DFT results

With DFT-r2SCAN, we obtain for tetragonal Mg2CuAl (P4mm) a 3d-projected electron count per Cu site in the occupied bands of 9.8, a normalized first moment of the occupied Cu 3d projected density of states about E_F of -3.88 eV, a 3p-projected electron count per Al site in the occupied bands of 2.9 and a normalized first moment of the occupied Al 3p projected density of states about E_F of -3.71 eV.

Calculations on rhombohedral Y5BiSb4 (R-3m) with r2SCAN+rVV10 yield a 4d-projected electron count per Y site in the occupied bands of 2.0, a 6s-projected electron count per Bi site in the occupied bands of 1.6, a normalized first moment of the occupied Bi 6s projected density of states about E_F of -10.73 eV, a 6p-projected electron count per Bi site in the occupied bands of 3.9, a normalized first moment of the occupied Bi 6p projected density of states about E_F of -2.13 eV and a 5s-projected electron count per Sb site in the occupied bands of 1.5.

With DFT-r2SCAN, we obtain for monoclinic TiPd4Au2 (C2/m) a 3d-projected electron count per Ti site in the occupied bands of 2.6, a normalized first moment of the occupied Ti 3d projected density of states about E_F of -2.49 eV, a 4d-projected electron count per Pd site in the occupied bands of 9.3, a normalized first moment of the occupied Pd 4d projected density of states about E_F of -2.88 eV, a 5d-projected electron count per Au site in the occupied bands of 9.7 and a normalized first moment of the occupied Au 5d projected density of states about E_F of -4.53 eV.

Calculations on rhombohedral BaMg2Zn2Sn2 (R-3m) with DFT-r2SCAN yield a 5p-projected electron count per Ba site in the occupied bands of 6.0, a normalized first moment of the occupied Ba 5p projected density of states about E_F of -14.16 eV, a 3d-projected electron count per Zn site in the occupied bands of 10, a normalized first moment of the occupied Zn 3d projected density of states about E_F of -7.80 eV, a 5s-projected electron count per Sn site in the occupied bands of 1.7 and a normalized first moment of the occupied Sn 5s projected density of states about E_F of -7.51 eV.

Calculations on RbAgTe (Pmma) with r2SCAN+rVV10 yield a 4p-projected electron count per Rb site in the occupied bands of 6.0, a Rb 4p-band center vs. VBM (occupied states) of -11.42 eV, a 4d-projected electron count per Ag site in the occupied bands of 9.9, an Ag 4d-band center vs. VBM (occupied states) of -4.17 eV, a 5s-projected electron count per Te site in the occupied bands of 1.8 and a Te 5s-band center vs. VBM (occupied states) of -10.40 eV.

With r2SCAN+U, we obtain for Ni3Fe2Ti(PO4)6 (R3) a 3d-projected electron count per Ni site in the occupied bands of 8.1, a Ni 3d-band center vs. VBM (occupied states) of -2.74 eV, a 3d-projected electron count per Fe site in the occupied bands of 5.6, a Fe 3d-band center vs. VBM (occupied states) of -6.89 eV, a 3d-projected electron count per Ti site in the occupied bands of 1.9 and a Ti 3d-band center vs. VBM (occupied states) of -4.46 eV.

With r2SCAN+rVV10, we obtain for monoclinic Hf2Sb3Te (Cm) a 5s-projected electron count per Te site in the occupied bands of 1.7, a normalized first moment of the occupied Te 5s projected density of states about E_F of -11.86 eV, a 5p-projected electron count per Te site in the occupied bands of 4.2 and a normalized first moment of the occupied Te 5p projected density of states about E_F of -3.54 eV.

Calculations on RbK(BH4)2 (R-3m) with DFT-r2SCAN yield a 4p-projected electron count per Rb site in the occupied bands of 6.0, a Rb 4p-band center vs. VBM (occupied states) of -8.06 eV, a 3p-projected electron count per K site in the occupied bands of 6.0, a K 3p-band center vs. VBM (occupied states) of -10.73 eV, a 2p-projected electron count per B site in the occupied bands of 2.9 and a B 2p-band center vs. VBM (occupied states) of -0.48 eV.

With DFT-r2SCAN, we obtain for tetragonal Ba2Pd3CuSn4 (P-4m2) a 5p-projected electron count per Ba site in the occupied bands of 6.0, a normalized first moment of the occupied Ba 5p projected density of states about E_F of -13.42 eV, a 4d-projected electron count per Pd site in the occupied bands of 9.4, a normalized first moment of the occupied Pd 4d projected density of states about E_F of -3.12 eV, a 3d-projected electron count per Cu site in the occupied bands of 9.8 and a normalized first moment of the occupied Cu 3d projected density of states about E_F of -2.94 eV.

Calculations on hexagonal Cs4I2O9 (P63/mmc) with DFT-r2SCAN yield a 5p-projected electron count per Cs site in the occupied bands of 5.9, a Cs 5p-band center vs. VBM (occupied states) of -6.35 eV, a 5p-projected electron count per I site in the occupied bands of 1.5, an I 5p-band center vs. VBM (occupied states) of -5.55 eV, a 2p-projected electron count per O site in the occupied bands of 5.0 and an O 2p-band center vs. VBM (occupied states) of -1.91 eV.

Calculations on rhombohedral Sc2MgZr (R3m) with DFT-r2SCAN yield a 3d-projected electron count per Sc site in the occupied bands of 1.9, a normalized first moment of the occupied Sc 3d projected density of states about E_F of -1.04 eV, a 4d-projected electron count per Zr site in the occupied bands of 3.2 and a normalized first moment of the occupied Zr 4d projected density of states about E_F of -1.27 eV.

With DFT-r2SCAN, we obtain for orthorhombic ZrNb2B4 (Immm) a 4d-projected electron count per Zr site in the occupied bands of 3.0, a normalized first moment of the occupied Zr 4d projected density of states about E_F of -3.80 eV, a 4d-projected electron count per Nb site in the occupied bands of 4.1, a normalized first moment of the occupied Nb 4d projected density of states about E_F of -3.03 eV, a 2p-projected electron count per B site in the occupied bands of 2.5 and a normalized first moment of the occupied B 2p projected density of states about E_F of -4.49 eV.

With r2SCAN+rVV10, we obtain for monoclinic LiTl2GaI4 (P2/m) a 6s-projected electron count per Tl site in the occupied bands of 2.0, a Tl 6s-band center vs. VBM (occupied states) of -5.02 eV, a 6p-projected electron count per Tl site in the occupied bands of 1.0, a 4s-projected electron count per Ga site in the occupied bands of 1.9, a Ga 4s-band center vs. VBM (occupied states) of -3.79 eV and a 4p-projected electron count per Ga site in the occupied bands of 1.1.

With r2SCAN+rVV10, we obtain for tetragonal Ba8Sb5I (I-4) a 5p-projected electron count per I site in the occupied bands of 5.7 and an I 5p-band center vs. VBM (occupied states) of -4.35 eV.

With DFT-r2SCAN, we obtain for X1-gadolinium orthosilicate a 5d-projected electron count per Gd site in the occupied bands of 1.1, a Gd 5d-band center vs. VBM (occupied states) of -2.45 eV, a 4f-projected electron count per Gd site in the occupied bands of 7.1, a Gd 4f-band center vs. VBM (occupied states) of -2.14 eV, a 3p-projected electron count per Si site in the occupied bands of 0.9 and a Si 3p-band center vs. VBM (occupied states) of -3.86 eV.

With DFT-r2SCAN, we obtain for monoclinic TaVFe2Sb2 (Pm) a 5s-projected electron count per Sb site in the occupied bands of 1.5, a Sb 5s-band center vs. VBM (occupied states) of -10.53 eV, a 5p-projected electron count per Sb site in the occupied bands of 3.6 and a Sb 5p-band center vs. VBM (occupied states) of -4.09 eV.

Calculations on tetragonal copper monoiodide (CuI) (P4/nmm) with r2SCAN+rVV10 yield a 3d-projected electron count per Cu site in the occupied bands of 9.9, a Cu 3d-band center vs. VBM (occupied states) of -1.92 eV, a 5p-projected electron count per I site in the occupied bands of 5.4 and an I 5p-band center vs. VBM (occupied states) of -3.74 eV.

With r2SCAN+rVV10, we obtain for monoclinic C11H17N5O5 (C2) a 2p-projected electron count per C site in the occupied bands of 2.5, a C 2p-band center vs. VBM (occupied states) of -5.78 eV, a 1s-projected electron count per H site in the occupied bands of 0.6, a H 1s-band center vs. VBM (occupied states) of -6.25 eV, a 2p-projected electron count per O site in the occupied bands of 4.7 and an O 2p-band center vs. VBM (occupied states) of -4.12 eV.

Calculations on Na2PdCl5 (Cmcm) with r2SCAN+rVV10 yield a 4d-projected electron count per Pd site in the occupied bands of 8.5, a normalized first moment of the occupied Pd 4d projected density of states about E_F of -3.34 eV, a 3p-projected electron count per Cl site in the occupied bands of 5.5 and a normalized first moment of the occupied Cl 3p projected density of states about E_F of -2.71 eV.

Calculations on orthorhombic Zr3Ni2Ga6 (Pmmn) with DFT-r2SCAN yield a 4d-projected electron count per Zr site in the occupied bands of 3.2, a normalized first moment of the occupied Zr 4d projected density of states about E_F of -2.18 eV, a 3d-projected electron count per Ni site in the occupied bands of 8.8, a normalized first moment of the occupied Ni 3d projected density of states about E_F of -1.98 eV, a 4s-projected electron count per Ga site in the occupied bands of 1.1 and a normalized first moment of the occupied Ga 4s projected density of states about E_F of -6.79 eV.

Calculations on triclinic AgCu2RuF8 (P-1) with r2SCAN+U yield a 4d-projected electron count per Ag site in the occupied bands of 9.9, an Ag 4d-band center vs. VBM (occupied states) of -1.36 eV, a 3d-projected electron count per Cu site in the occupied bands of 9.2, a Cu 3d-band center vs. VBM (occupied states) of -4.49 eV, a 4d-projected electron count per Ru site in the occupied bands of 5.9 and a Ru 4d-band center vs. VBM (occupied states) of -2.54 eV.

Calculations on HfTi2Pd4As4 (Pm) with DFT-r2SCAN yield a 5d-projected electron count per Hf site in the occupied bands of 3.1, a normalized first moment of the occupied Hf 5d projected density of states about E_F of -3.28 eV, a 3d-projected electron count per Ti site in the occupied bands of 2.9, a normalized first moment of the occupied Ti 3d projected density of states about E_F of -2.22 eV, a 4d-projected electron count per Pd site in the occupied bands of 9.2 and a normalized first moment of the occupied Pd 4d projected density of states about E_F of -3.79 eV.

Calculations on Pt5Ga3 (Pbam) with DFT-r2SCAN yield a 5d-projected electron count per Pt site in the occupied bands of 9.0, a normalized first moment of the occupied Pt 5d projected density of states about E_F of -3.88 eV, a 4s-projected electron count per Ga site in the occupied bands of 1.1, a normalized first moment of the occupied Ga 4s projected density of states about E_F of -8.00 eV, a 4p-projected electron count per Ga site in the occupied bands of 2.2 and a normalized first moment of the occupied Ga 4p projected density of states about E_F of -5.20 eV.

With DFT-r2SCAN, we obtain for cubic Sc2RhGa (Fm-3m) a 4p-projected electron count per Ga site in the occupied bands of 2.6 and a normalized first moment of the occupied Ga 4p projected density of states about E_F of -2.56 eV.

With r2SCAN+rVV10, we obtain for orthorhombic AlCrS3 (Cmc21) a 3p-projected electron count per Al site in the occupied bands of 1.6, a 3d-projected electron count per Cr site in the occupied bands of 4.7, a Cr 3d-band center vs. VBM (occupied states) of -1.96 eV, a 3p-projected electron count per S site in the occupied bands of 4.7 and a S 3p-band center vs. VBM (occupied states) of -2.63 eV.

With DFT-r2SCAN, we obtain for tetragonal PrCr2Si2C (P4/mmm) a 5d-projected electron count per Pr site in the occupied bands of 2.4, a normalized first moment of the occupied Pr 5d projected density of states about E_F of -3.36 eV, a 3d-projected electron count per Cr site in the occupied bands of 5.1, a normalized first moment of the occupied Cr 3d projected density of states about E_F of -2.60 eV, a 3p-projected electron count per Si site in the occupied bands of 2.8 and a normalized first moment of the occupied Si 3p projected density of states about E_F of -3.42 eV.

With DFT-r2SCAN, we obtain for orthorhombic Ba2Au3Ga5 (Ibam) a 4p-projected electron count per Ga site in the occupied bands of 2.4 and a normalized first moment of the occupied Ga 4p projected density of states about E_F of -2.90 eV.

Calculations on Ni5SnGe (P4/mmm) with DFT-r2SCAN yield a 3d-projected electron count per Ni site in the occupied bands of 8.9, a normalized first moment of the occupied Ni 3d projected density of states about E_F of -1.83 eV, a 5s-projected electron count per Sn site in the occupied bands of 1.4, a normalized first moment of the occupied Sn 5s projected density of states about E_F of -8.69 eV, a 5p-projected electron count per Sn site in the occupied bands of 3.0 and a normalized first moment of the occupied Sn 5p projected density of states about E_F of -4.43 eV.

With r2SCAN+rVV10, we obtain for orthorhombic Sr2Pd2Bi3 (Cmcm) a 4d-projected electron count per Pd site in the occupied bands of 9.5, a normalized first moment of the occupied Pd 4d projected density of states about E_F of -2.83 eV, a 6s-projected electron count per Bi site in the occupied bands of 1.8, a normalized first moment of the occupied Bi 6s projected density of states about E_F of -11.06 eV, a 6p-projected electron count per Bi site in the occupied bands of 3.8 and a normalized first moment of the occupied Bi 6p projected density of states about E_F of -2.61 eV.

Calculations on orthorhombic BaEr2CoO5 (Immm) with r2SCAN+U yield a 2p-projected electron count per O site in the occupied bands of 5.1 and an O 2p-band center vs. VBM (occupied states) of -2.89 eV.

With DFT-r2SCAN, we obtain for orthorhombic BaIrGa3 (Imma) a 4p-projected electron count per Ga site in the occupied bands of 2.3 and a normalized first moment of the occupied Ga 4p projected density of states about E_F of -3.41 eV.

With DFT-r2SCAN, we obtain for trigonal Ca3Rh2Pd2As4 (P-3m1) a 4d-projected electron count per Rh site in the occupied bands of 8.4, a normalized first moment of the occupied Rh 4d projected density of states about E_F of -2.63 eV, a 4d-projected electron count per Pd site in the occupied bands of 9.4, a normalized first moment of the occupied Pd 4d projected density of states about E_F of -3.23 eV, a 4s-projected electron count per As site in the occupied bands of 1.7 and a normalized first moment of the occupied As 4s projected density of states about E_F of -11.42 eV.